Simulation summary

Nb2InC (P6_3/mmc), on the lattice of Nb2AlC | GGA-PBEsol | bulk resistivity at room temperature 16.8 μΩ·cm
SiSn (P3m1) | HSE | calculated lowest direct band-gap energy E_dir 1.159 eV
Cu7Ga11S20 (P222) | HSE06+D3 | calculated smallest valence-to-conduction band separation at the same k-point 2.06 eV | theoretical density 4.25 g/cm³ | energy above the convex hull of competing phases 42 meV atom⁻¹
InVSe2 (P-6m2) | r2SCAN+rVV10 | maximum atomic magnetic moment μ_max 1.01 Bohr magnetons | saturation magnetization 0.00 T | unsigned degree of spin polarisation at E_F 0.0 % | magnetic energy difference ΔE = E_other − E_FM (lowest-energy other order) -39.7 meV per magnetic atom
T2-MgAl2C2, (10-11) surface plane, 10.5 Å film | HSE06@PBE | calculated lowest direct band-gap energy E_dir 2.531 eV
Li4Mn4NiAs4 (Cm) | r²SCAN | maximum atomic magnetic moment μ_max 3.96 Bohr magnetons | saturation magnetization 0.00 T | magnetic energy difference ΔE = E_other − E_FM (lowest-energy other order) -202.4 meV per magnetic atom
MnS2 (Fd-3m) | GGA-PBEsol (remark: doubtful: the average over energy may be far from the value at the Fermi level itself, and can even change the other way) | near-E_F spin polarization -9.55 %
Rh3O5F (Pmn2_1) | GGA-PBE | enthalpy of formation -0.87 eV/atom